Computed values

Q: What does r2SCAN meta-GGA give for Lu2PdAg (P4/mmm) (+0.5% uniaxial strain along [110])?
A: The mean transverse strain is -0.161 %.

Q: What does r2SCAN meta-GGA give for Ag₂F₆GaTl (R3̄)?
A: The mean Bader basin volume (Tl) is 27.0 Å³, the mean Bader basin volume (Ag) is 20.6 Å³, the mean Bader basin volume (Ga) is 6.4 Å³ and the mean Bader basin volume (F) is 13.3 Å³.

Q: What does r2SCAN meta-GGA give for Ca₃In₄Ni₈ (P6₃mc)?
A: The field gradient Vzz (Ca) is -1.44 ×10²¹ V/m², the field gradient's asymmetry (Ca) is 0.77, the quadrupole coupling size (Ca) is 1.42 MHz and the highest NQR line (Ca) is 0.285 MHz.

Q: What does r2SCAN+rVV10 give for a self-trapped electron polaron in AgCdCuGeSe₄ (I4̄) (remark: no self-trapped carrier was found)?
A: The trapping energy is 0.00 eV.